Simulation summary

At the MACE-MPA-0 (machine-learned potential) level, monoclinic Cr2TaMoC4 (P2/m) shows a Voigt–Reuss–Hill shear modulus of 134.2 GPa, a Young's modulus (Voigt–Reuss–Hill average) of 347.7 GPa, a Poisson's ratio (Voigt–Reuss–Hill average) of 0.296, an aggregate compressional wave velocity VP of 7.040 km s⁻¹, a transverse elastic wave velocity in the polycrystal of 3.792 km s⁻¹ and a Debye temperature (elastic) of 594.2 K.

According to SevenNet-l3i5 (machine-learned potential), tetragonal Rb2HgSnSe4 (I-42m) (on the lattice of K2HgSnSe4) has a Voigt–Reuss–Hill shear modulus of 8.65 GPa, a Young's modulus (Voigt–Reuss–Hill average) of 22.95 GPa, a C11 of 33.76 GPa, a C12 of 15.94 GPa, a C13 of 11.96 GPa and a C33 of 54.73 GPa.

At the MACE-MPA-0 (machine-learned potential) level, orthorhombic Co5Hg (Cmmm) shows a Voigt–Reuss–Hill shear modulus of 70.60 GPa, a Young's modulus (Voigt–Reuss–Hill average) of 185.7 GPa, a Poisson's ratio (Voigt–Reuss–Hill average) of 0.315, an aggregate compressional wave velocity VP of 4.910 km s⁻¹, a transverse elastic wave velocity in the polycrystal of 2.551 km s⁻¹ and a Debye temperature (elastic) of 364.9 K.

According to SevenNet-l3i5+D3(BJ) (machine-learned potential), monoclinic BaHfAs2O8 (C2/m) has a Voigt–Reuss–Hill shear modulus of 31.56 GPa, a Young's modulus (Voigt–Reuss–Hill average) of 78.59 GPa, a Poisson's ratio (Voigt–Reuss–Hill average) of 0.245, an aggregate compressional wave velocity VP of 4.275 km s⁻¹, a transverse elastic wave velocity in the polycrystal of 2.484 km s⁻¹ and a Debye temperature (elastic) of 325.2 K.